Calculated properties

[r2SCAN] Au4Zn3In (Pmma, no. 51): indium 5p occupation number per atom = 2.9, occupied In 5p band centre relative to E_F = -4.20 eV